{"formula": "CuInGeSe4", "sg": "C2", "xc": "HSE06", "unit cell volume [Å³]": 364.3, "number of formula units Z": 2}